Calculated properties

* Rb2CdF2Cl2 [I4/mmm, tetragonal], (100) face, 11.4 Å thick film: r2SCAN+D3(BJ)-ATM calculated direct band gap 4.364 eV
* SrSnTeO6 [P312], temperature: 300: Boltzmann equation in PET-MAD, on a structure that the potential relaxed and DFT didn't orientationally averaged κph at T = 300 K from the BTE with MLIP force constants 8.82 W/(m·K), κph at 300 K along the most thermally conductive direction, from the BTE using a machine learning potential (MLP) 10.89 W/(m·K), smallest eigenvalue of κ_lat (ML potential, phonon BTE, T = 300 K) 4.69 W/(m·K), lattice thermal conductivity anisotropy ratio κ_max/κ_min at 300 K (BTE, machine-learned potential) 2.32, directionally averaged lattice thermal conductivity κL of the isotopically pure crystal at 300 K from the phonon BTE with an ML potential 8.95 W/(m·K), mean relative phonon linewidth at 300 K (BTE, machine-learning potential) 1.10 %
* dysprosium sesquisulfide [Pnma, orthorhombic]: DFT-r2SCAN dysprosium 5d occupation number per atom 1.8, sulfur 3p occupation number per atom 4.7, normalized first moment of the occupied S 3p projected density of states about the VBM -2.31 eV
* L11 PtAg [R-3m, rhombohedral], (0001) face: learned potential, on a structure that it relaxed and DFT didn't MLIP adsorption energy of O (MLIP-relaxed structure, no DFT relaxation) 1.61 eV, OH adsorption energy from a machine learning potential (structure relaxed with that potential, not DFT) 0.81 eV, MLIP-predicted ΔE_O* − ΔE_OH* on a structure relaxed with the MLIP only 0.80 eV
* amorphous Co41B24Ta20Fe15: DFT-r2SCAN (remark: a learned potential made the glass) mass density 10.8 g/cm^3
* K2PtAs2 [Cmcm]: r2SCAN+rVV10 As–As nearest-neighbor distance 2.43 Å, Pt–As nearest-neighbor distance 2.51 Å, K–Pt nearest-neighbor distance 3.27 Å, K–As nearest-neighbor distance 3.29 Å
* Sr2Al2SiO7 [P21, monoclinic]: DFT-r2SCAN EFG Vzz (Si) -2.56 ×10²¹ V/m², quadrupole asymmetry parameter for silicon 0.13
* Ta3NbV4O20 [Pm, monoclinic]: DFT-r2SCAN ΔE(VB1–VB2) 0.01 eV
* In2IrO6 [Pnnm]: DFT-r2SCAN m*h,b 6.4 m₀, hole eff. mass (a direction) 7.7 m₀, effective mass of holes in the c direction 9.1 m₀
* KMgF3(100)/Ho2O2Se(0001) interface: r2SCAN+rVV10 interfacial work of separation 0.688 J/m2, minimum distance across the interface d_min 2.10 Å, interface dipole Δ -0.293 eV
* Ba2Pd3InSb4 [P-4m2]: r2SCAN+rVV10 Pd–Sb nearest-neighbor distance 2.68 Å, In–Sb nearest-neighbor distance 2.88 Å, Ba–Sb nearest-neighbor distance 3.60 Å
* Ba2MnTiO6 [R-3m]: r2SCAN+U and HSE06 static dielectric constant ε0 33; vs experiment: BaMn0.5Ti0.5O3 (alloy, R-3m): static permittivity = 45 (ceramic, at 5.75 GHz)
* indium gallium zinc oxide [P2/m, monoclinic], N_O-Sn_Ga, modeled as an ordered alloy: DFT-HSE06 (remark: the host may rearrange around N_O–Sn_Ga(+3)) metastable charge-state transition level (+3/+2) referenced to the VBM 0.57 eV, metastable charge-state transition level (+3/+2) under the CBM 2.42 eV
* V4ZnC2S [P-6m2]: DFT-r2SCAN V/N 12 Å^3/atom
* NiPd5Cu4 [P4/mmm, tetragonal]: DFT-r2SCAN formation enthalpy -0.1 eV/atom
* C4H6N2O4 [P-1, triclinic]: r2SCAN+rVV10 shifted to the HSE06 gap refractive index (589 nm, 42° from c) 1.46, refractive index at 589 nm in a direction 21° from the b axis 1.68, refractive index (589 nm, 49° from c) 1.83